Within r2SCAN, orthorhombic InSr₂F₇ (#62) is found to have a magnetic moment of 0.00 μB per atom.